Simulation summary

We ran r²SCAN on YInSc₂N₄ in Cmmm and found that its min. optical phonon freq. at Γ (imag. as negative) is 127.5 1/cm, its average linear thermal expansion coefficient at room temperature is 9.560 10⁻⁶/K, its mode-averaged Grüneisen parameter at room temperature is 2.088, its heat capacity at room temperature under constant pressure is 162.96 J/(mol K) and its entropy S at T = 298.15 K is 159.36 J/(mol K).
We ran PBEsol on ScBiV2O8 in I-4m2 and found that its mean high-frequency relative permittivity is 5.577, its average linear thermal expansion coefficient at room temperature is 5.878 10⁻⁶/K, its linear thermal expansion coefficient perpendicular to the c axis at room temperature is 2.105 10⁻⁶/K, its linear thermal expansivity along c at room temperature is 13.43 10⁻⁶/K, its mode-averaged Grüneisen parameter at room temperature is 0.961 and its heat capacity at room temperature under constant pressure is 229.3 J/(mol K).